Q: What does r2SCAN+rVV10 give for the yttrium bismuth selenide YBiSe (No. 129) (wavelength: 633, thickness: 10)?
A: The metric chroma (C*) is 8, the flat-surface absorptance averaged over the solar spectrum is 46 %, the visible light transmittance of a 10 nm thick film is 47 % and the photon-energy span of the hyperbolic band is 1.51 eV.

Task: estimate the DFT-PBEsol result for zinc-blende GaSb ((001) in-plane biaxial strain of +2.4%).
Answer: mass density 5.436 g/cc, mean nearest-neighbour distance 2.669 Å, min. Sb–1NN distance 2.669 Å, longest Sb–X distance (X = first-shell neighbor) 2.669 Å and strain component in the direction normal to (001) -2.255 %
When unstrained GaSb (F-43m) is measured, the density is 5.6137 g/cm³ (single crystal, 298 K).

Q: What does DFT-r2SCAN give for the tungsten rhenium boride WReB₂ (No. 38) (NM calculation)?
A: The shear modulus is 156 GPa and the E-modulus is 410 GPa.

Q: What does DFT-r2SCAN give for the sodium copper arsenide NaCu₆As₃ (No. 162)?
A: The magnetic moment is 0.00 μB per atom.

Task: estimate the DFT-PBEsol result for intermetallic CaTl₂Bi (No. 225).
Answer: magnetic moment 0.00 μB per atom

Q: What does DFT-HSE06 give for the osmium silicide OsSi (No. 198) (same cell size and shape as CoSi) (remark: doubtful: the step to a band edge, which was taken from another method's bands, may not hold here)?
A: The calculated minimum direct band gap is 0.634 eV.
Experiment gives unstrained OsSi (cubic FeSi type, P213) a band gap of 0.34 eV (300 K).

Task: estimate the PW91 result for CsBrF₆ (No. 148).
Answer: calculated minimum direct band gap 3.791 eV

Task: estimate the DFT-r2SCAN result for Ir3Au2B2 (P-4m2).
Answer: magnetic moment 0.00 μB per atom

Q: What does MACE-MPA-0+D3(BJ) (machine-learned potential) give for a 2D sheet of gallium selenide GaSe (bilayer, 180° twist, Se on top of Ga)?
A: The interlayer binding energy of the bilayer is 0.317 J/m2.

Q: What does r2SCAN+rVV10 give for the calcium magnesium silicide CaMgSi (No. 216)?
A: The magnetic moment is 0.00 μB per atom.

Q: What does DFT-PBE give for the tungsten osmium germanide WOsGe (No. 216)?
A: The magnetic moment is 0.00 μB per atom.

Task: estimate the DFT-PBE result for the titanium niobium indium boride Ti₅Nb₂In₂B₁₀ (No. 187) (NM calculation).
Answer: V/N 11.1 A^3/atom